Simulation summary

Calculations on ordered Mg<sub>0.2</sub>Hg<sub>0.8</sub>Se in I-4m2 with HSE06 with spin–orbit coupling yield a undoped Seebeck coefficient (300 K) of -459 μV/K, a undoped Seebeck coefficient (600 K) of -235 μV/K and a undoped Seebeck coefficient (900 K) of -167 μV/K.

Calculations on GePdS in Pca2<sub>1</sub> with HSE06 with spin–orbit coupling yield a undoped Seebeck coefficient (a, 300 K) of -332 μV/K, a undoped Seebeck coefficient (a, 600 K) of -207 μV/K, a undoped Seebeck coefficient (a, 900 K) of -159 μV/K, a undoped Seebeck coefficient (b, 300 K) of -116 μV/K, a undoped Seebeck coefficient (b, 600 K) of -57 μV/K and a undoped Seebeck coefficient (b, 900 K) of -31 μV/K.

With r2SCAN with spin–orbit coupling, we obtain for MoO2Br2 in Cc (remark: The undoped crystal's own electrons and holes change the coefficient by 10 μV/K or more up to 10¹⁸ per cm³ at 900 K, and the second set's often at heavier doping and lower temperature too. Those values hang on the gap, and on giving electrons and holes the same relaxation time. r2SCAN usually makes a gap too narrow. HSE06 gives these bands a gap of 1.98 eV) a undoped Seebeck coefficient (900 K) of -47 μV/K.

With HSE06 with spin–orbit coupling, we obtain for BaInAsO in Pmc21 a undoped Seebeck coefficient (a, 600 K) of -896 μV/K, a undoped Seebeck coefficient (a, 900 K) of -646 μV/K, a undoped Seebeck coefficient (b, 600 K) of -861 μV/K, a undoped Seebeck coefficient (b, 900 K) of -637 μV/K, a undoped Seebeck coefficient (c, 600 K) of 652 μV/K and a undoped Seebeck coefficient (c, 900 K) of 504 μV/K.

Calculations on PRuSe in P2<sub>1</sub>/c with HSE06 with spin–orbit coupling yield a undoped Seebeck coefficient (best conducting, 600 K) of 304 μV/K, a undoped Seebeck coefficient (best conducting, 900 K) of 188 μV/K, a undoped Seebeck coefficient (second, 600 K) of -128 μV/K, a undoped Seebeck coefficient (second, 900 K) of -36 μV/K, a undoped Seebeck coefficient (third, 600 K) of 396 μV/K and a undoped Seebeck coefficient (third, 900 K) of 282 μV/K.

Calculations on KSb2 in C2/m with r2SCAN with spin–orbit coupling (remark: The undoped crystal's own electrons and holes change the coefficient by 10 μV/K or more up to 10¹⁹ per cm³ at 600 K and up to 10²⁰ at 900 K, and the second set's often at heavier doping and lower temperature too. Those values, of which some even have their sign reversed, hang on the gap, and on giving electrons and holes the same relaxation time. r2SCAN usually makes a gap too narrow. HSE06 gives these bands a gap of 0.64 eV) yield a undoped Seebeck coefficient (third, 300 K) of 123 μV/K, a undoped Seebeck coefficient (third, 600 K) of 127 μV/K and a undoped Seebeck coefficient (third, 900 K) of 98 μV/K.

With r2SCAN with spin–orbit coupling, we obtain for NbO2 in P21/c (remark: The undoped crystal's own electrons and holes change the coefficient by 10 μV/K or more up to 10¹⁸ per cm³ at 300 K, up to 10²⁰ at 600 K and up to 10²¹ at 900 K, and the second set's often at heavier doping and lower temperature too. Those values, of which some even have their sign reversed, hang on the gap, and on giving electrons and holes the same relaxation time. r2SCAN usually makes a gap too narrow. HSE06 gives these bands a gap of 0.99 eV) a undoped Seebeck coefficient (third, 300 K) of -360 μV/K, a undoped Seebeck coefficient (third, 600 K) of -310 μV/K and a undoped Seebeck coefficient (third, 900 K) of -250 μV/K.

Calculations on InS in P-6m2 with HSE06 with spin–orbit coupling yield a undoped Seebeck coefficient (a, 900 K) of -790 μV/K.

Calculations on Bi<sub>2</sub>SSe<sub>2</sub> in Immm with HSE06 with spin–orbit coupling yield a undoped Seebeck coefficient (300 K) of -28 μV/K, a undoped Seebeck coefficient (600 K) of -30 μV/K and a undoped Seebeck coefficient (900 K) of -59 μV/K.

With HSE06 with spin–orbit coupling, we obtain for Ag3Hg2In3Te8 in P-4 a undoped Seebeck coefficient (a, 300 K) of -622 μV/K, a undoped Seebeck coefficient (a, 600 K) of -299 μV/K, a undoped Seebeck coefficient (a, 900 K) of -196 μV/K, a undoped Seebeck coefficient (c, 300 K) of -601 μV/K, a undoped Seebeck coefficient (c, 600 K) of -298 μV/K and a undoped Seebeck coefficient (c, 900 K) of -200 μV/K.

With r2SCAN with spin–orbit coupling, we obtain for AgInTeS4 in Imma (remark: The undoped crystal's own electrons and holes change the coefficient by 10 μV/K or more up to 10¹⁸ per cm³ at 600 K and up to 10¹⁹ at 900 K, and the second set's often at heavier doping and lower temperature too. Those values, of which some even have their sign reversed, hang on the gap, and on giving electrons and holes the same relaxation time. r2SCAN usually makes a gap too narrow. HSE06 gives these bands a gap of 1.16 eV) a undoped Seebeck coefficient (a, 600 K) of -413 μV/K, a undoped Seebeck coefficient (a, 900 K) of -261 μV/K, a undoped Seebeck coefficient (b, 600 K) of -504 μV/K, a undoped Seebeck coefficient (b, 900 K) of -374 μV/K, a undoped Seebeck coefficient (c, 600 K) of -479 μV/K and a undoped Seebeck coefficient (c, 900 K) of -288 μV/K.

With HSE06 with spin–orbit coupling, we obtain for LaPdScSe<sub>3</sub> in P2<sub>1</sub>/m a undoped Seebeck coefficient (best conducting, 300 K) of 69 μV/K, a undoped Seebeck coefficient (best conducting, 600 K) of 24 μV/K, a undoped Seebeck coefficient (best conducting, 900 K) of -1 μV/K, a undoped Seebeck coefficient (second, 300 K) of -270 μV/K, a undoped Seebeck coefficient (second, 600 K) of -182 μV/K and a undoped Seebeck coefficient (second, 900 K) of -158 μV/K.

Calculations on chalcopyrite-ordered GaSb<sub>0.5</sub>As<sub>0.5</sub> with HSE06 with spin–orbit coupling yield a undoped Seebeck coefficient (a, 600 K) of -583 μV/K, a undoped Seebeck coefficient (a, 900 K) of -402 μV/K, a undoped Seebeck coefficient (c, 600 K) of -572 μV/K and a undoped Seebeck coefficient (c, 900 K) of -383 μV/K.

Calculations on FSb<sub>3</sub>Sr<sub>5</sub> in I4/mcm with HSE06 with spin–orbit coupling yield a undoped Seebeck coefficient (600 K) of 96 μV/K and a undoped Seebeck coefficient (900 K) of 24 μV/K.

Calculations on SnSrZn in P6<sub>3</sub>/mmc with HSE06 with spin–orbit coupling yield a undoped Seebeck coefficient (300 K) of -28 μV/K, a undoped Seebeck coefficient (600 K) of -26 μV/K and a undoped Seebeck coefficient (900 K) of -20 μV/K.

Calculations on BiLaO<sub>4</sub> in I4<sub>1</sub>/a with r2SCAN with spin–orbit coupling yield a undoped Seebeck coefficient (900 K) of -806 μV/K.